| Formula | Space group | Case | Theory | Density of states within about 0.2 eV of the Fermi level [states/eV per atom] | Mean Fermi velocity [10⁵ m/s] | Energy relative to the unstrained cell [meV/atom] | Uniaxial stress, positive in tension [GPa] |
|---|---|---|---|---|---|---|---|
| Pd3In | Pm-3m | +2% uniaxial strain along [001] | mBEEF | 0.774 | 3.724 | -0.362 | 0.788 |